| Compound | Space group | Functional | Heat of formation [eV per atom] | lab value |
|---|---|---|---|---|
| Ga2O | #164 | r²SCANh | -0.62 | Ga2O (phase not stated): formation enthalpy = -85 kcal/mol (298 K) |
| TlPdNb2O8 | #2 | DFT-r2SCAN | -1.88 | - |